HfAuAg (space group I4mm) / HSE06 / unit cell volume (Z = 2) 110.7 Å³